hexagonal Zr₂Ta₃Sc in P6̄2m / r2SCAN / cell volume V (Z = 1) 122.8 Å³
tetragonal Rb₂TeO₂F₄ in I4/m / HSE06 / unit cell volume 364.9 Å³ / number of formula units Z 2
rhombohedral Ba₂N in R3̄m / r2SCAN+rVV10 / conventional cell volume (hexagonal axes, 9 atoms) 312.2 Å³
monoclinic In₂CdGeSbAs₃ in Cm / B3LYP+SOC / unit cell volume 478.5 Å³ / number of formula units Z 2
BaSrO2 in P4/mmm / r2SCAN+D3(BJ) / unit cell volume (4 atoms) 76.62 Å³
TlBO2 in R-3 / r2SCAN / volume of the unit cell (hexagonal axes, Z = 18) 1192 Å³
tetragonal TiHf₃CN₃ in P4mm / r2SCAN / unit cell volume 90.63 Å³ / number of atoms in the cell 8
rhombohedral Cu₂O₃ in R3̄c / r2SCAN+rVV10 / conventional cell volume (hexagonal axes) 278.7 Å³ / number of formula units Z 6
CaAuGe2 in Cmcm / r2SCAN / unit cell volume 342.2 Å³ / number of atoms in the cell 16
orthorhombic GaInAs₂ in Aem2 / revPBE / unit cell volume 890.7 Å³ / number of formula units Z 8
trigonal NiSe₂ in P3̄m1 / r2SCAN+D3(BJ) / unit cell volume 53.45 Å³ / number of atoms in the cell 3 / volume per atom 17.82 Å³
triclinic Sn₁₃Co₂ in P1̄ / r2SCAN / unit cell volume (15 atoms) 388.1 Å³
monoclinic Mo₆C₅ in C2/m / PBE / cell volume (Z = 2) 252.2 Å³
tetragonal TaNb₂CN₂ in I4mm / SevenNet-l3i5 (machine-learned potential) / unit cell volume (Z = 2) 133.9 Å³
tetragonal HfSnO₄ in I4₁md / SevenNet-0 (machine-learned potential) / unit cell volume 304.9 Å³ / number of formula units Z 4 / volume per atom 12.70 Å³
trigonal SrGeTeO₆ in P312 / PET-OMAD-S (machine-learned potential) / conventional cell volume 124.0 Å³ / number of atoms in the cell 9
Pb2ZrNbO6 in P4mm / MACE-MPA-0 (machine-learned potential) / volume of the conventional unit cell (10 atoms) 146.7 Å³
monoclinic MnScNa₂O₄ in P2/m / PBEsol / conventional cell volume (Z = 1) 88.35 Å³
BiGeRuO7 in Cc / r2SCAN+rVV10 / volume of the conventional unit cell (Z = 4) 438.0 Å³
Al5AsSb4 in I-4m2 / r2SCAN / unit cell volume 561.3 Å³ / number of formula units Z 2
monoclinic Sn₂Zn₂P₃Sb in C2 / r2SCAN+SOC / unit cell volume 393.2 Å³ / number of formula units Z 2
monoclinic La₃H₃I₂ClBr₃ in Cm / rVV10 / volume of the conventional unit cell 653.7 Å³ / number of formula units Z 2
AlB2-type MnB₂ in P6/mmm / OFR2 / unit cell volume (Z = 1) 22.90 Å³ / volume per atom 7.633 Å³
rhombohedral Sb₂Se₃ / r2SCAN+D4 / volume of the conventional unit cell (hexagonal axes, 15 atoms) 410.7 Å³
Fe2TiO5 in Cmc21 / PET-OMat-S (machine-learned potential) / volume of the unit cell 377.7 Å³ / number of formula units Z 4 / volume per atom 11.80 Å³
monoclinic Ag₂Ba₂S₂Se in C2/m / SevenNet-l3i5 (machine-learned potential) / volume of the unit cell 406.3 Å³ / number of formula units Z 2
tetragonal Ni₂HfSi₂ in I4/mmm / PBE / unit cell volume 136.4 Å³ / number of formula units Z 2
Sr2GaSbO6 in I4/m / r2SCAN+D3(BJ) / conventional cell volume 241.6 Å³ / number of atoms in the cell 20
orthorhombic ZnBa₂O₃ in Immm / rigid-ion Morse (force field) / unit cell volume (Z = 2) 209.4 Å³
tetragonal CoFeMn₆ in P4/mmm / r2SCAN / unit cell volume (Z = 1) 101.9 Å³
LiGeF3 in R3m / r2SCAN+rVV10 / unit cell volume (hexagonal axes) 193.5 Å³ / number of atoms in the cell 15 / volume per atom 12.90 Å³
tetragonal Sn₂In₂Ba in I4/mmm / r2SCAN / unit-cell volume (10 atoms) 314.4 Å³